DFT results

BaGa2B2O7 (Cmcm); r²SCAN; vibrational free energy (50 K) 91 meV/atom; vibrational free energy (100 K) 90 meV/atom; vibrational free energy (200 K) 81 meV/atom; vibrational free energy (298 K) 65 meV/atom; vibrational free energy (600 K) -13 meV/atom; vibrational free energy (1000 K) -169 meV/atom
Mn2IrS4 (P4122); r²SCAN; vibrational free energy (50 K) 42 meV/atom; vibrational free energy (100 K) 40 meV/atom; vibrational free energy (200 K) 26 meV/atom; vibrational free energy (298 K) 3 meV/atom; vibrational free energy (600 K) -110 meV/atom; vibrational free energy (1000 K) -317 meV/atom
CuAlTeS (Cc); r²SCAN; vibrational free energy (50 K) 37 meV/atom; vibrational free energy (100 K) 33 meV/atom; vibrational free energy (200 K) 14 meV/atom; vibrational free energy (298 K) -14 meV/atom; vibrational free energy (600 K) -143 meV/atom; vibrational free energy (1000 K) -372 meV/atom
LaNiP (P63/mmc); r²SCAN; vibrational free energy (50 K) 31 meV/atom; vibrational free energy (100 K) 28 meV/atom; vibrational free energy (200 K) 9 meV/atom; vibrational free energy (298 K) -20 meV/atom; vibrational free energy (600 K) -154 meV/atom; vibrational free energy (1000 K) -390 meV/atom
InAlTeO6 (P-31c); r²SCAN; vibrational free energy (50 K) 80 meV/atom; vibrational free energy (100 K) 79 meV/atom; vibrational free energy (200 K) 73 meV/atom; vibrational free energy (298 K) 60 meV/atom; vibrational free energy (600 K) -11 meV/atom; vibrational free energy (1000 K) -160 meV/atom
CsFe3(SeO3)2F6 (P-3m1); r2SCAN+U; vibrational free energy (50 K) 58 meV/atom; vibrational free energy (100 K) 55 meV/atom; vibrational free energy (200 K) 42 meV/atom; vibrational free energy (298 K) 21 meV/atom; vibrational free energy (600 K) -81 meV/atom; vibrational free energy (1000 K) -272 meV/atom
spinel MnSc2Se4; r²SCAN; vibrational free energy (50 K) 29 meV/atom; vibrational free energy (100 K) 25 meV/atom; vibrational free energy (200 K) 5 meV/atom; vibrational free energy (298 K) -26 meV/atom; vibrational free energy (600 K) -165 meV/atom; vibrational free energy (1000 K) -408 meV/atom
zinc-blende BP (F-43m); r²SCAN; vibrational free energy (50 K) 102 meV/atom; vibrational free energy (100 K) 102 meV/atom; vibrational free energy (200 K) 99 meV/atom; vibrational free energy (298 K) 92 meV/atom; vibrational free energy (600 K) 41 meV/atom; vibrational free energy (1000 K) -77 meV/atom